When Bi12SnO20 in I23, cubic is calculated with r2SCAN for the defects, against the other code's G0W0 band edges, the p-type limit of EF − EV(G0W0) is 1.82 eV and the n-type doping limit below the G0W0 CBM is 0.81 eV.